LaCoGa3 (I4mm); r2SCAN meta-GGA; magnitude of e²qQ/h at the Co site: 22.4 MHz; frequency of the uppermost Co NQR line: 4.78 MHz
ZrOs2 in contact with GaN(10-10); r2SCAN meta-GGA; interfacial energy: 1.08 J m⁻²
Ag2ZnO2 (P41212); HSE06 hybrid DFT; calculated VBM–CBM gap: 1.31 eV
BiSbTeSe2 (R3m); r²SCAN+rVV10; atomic volume: 30.0 A^3/atom
NpPr2Cs2Se6 (C2/m); r²SCAN+rVV10; density-of-states mass of conduction electrons: 7.0 mₑ; effective density of states at the conduction band edge at 300 K: 4.7e+20 cm⁻³; ΔE to next CB (same spin): 0.00 eV; effective mass of a hole (m*h): 4.2 mₑ; density of states effective mass of holes: 5.7 mₑ; effective density of states in the valence band at 300 K: 3.4e+20 cm⁻³
TiAl2MnO6 (R3); r²SCAN+U; Néel temperature TN: 12 K; mean-field ordering temperature: 20 K; Curie–Weiss temperature: -31 K; width of the magnon spectrum: 2.6 meV; maximum spin-wave velocity: 1.8 km s⁻¹; velocity of the slowest spin waves: 0.43 km s⁻¹
Cu2YO4 (101) surface (I41/a), O termination above YO, from the bulk band edges; r2SCAN meta-GGA; surface electron affinity: 4.51 eV
GaIn2Sc2N5 (C2/m); DFT (PBEsol); minimum optical phonon frequency ω_min at the Γ point (imaginary modes negative): 112.4 cm^-1; relative permittivity εr (electronic contribution, averaged over directions): 9.618; long-wavelength refractive index n∞ averaged over polarisation directions: 3.101